DFT results

## BaPdGe3 in I4mm
DFT (PBEsol) results
resistivity ρ at 300 K: 18.7 μΩ·cm

## KLi2CeSb2 in P-3m1
r2SCAN+rVV10 results
magnitude of CQ(Li): 0.228 MHz
highest Li NQR frequency: 0.114 MHz
principal EFG component Vzz at the Sb site: 3.49 ×10²¹ V/m²
η of the EFG at Sb: 0.01
magnitude of CQ(Sb): 45.8 MHz
highest Sb NQR frequency: 13.7 MHz